AlPd5Hf in P4/mmm, #123 by PBEsol => unit cell volume 109.4 Å³, number of atoms in the cell 7, volume per atom 15.63 Å³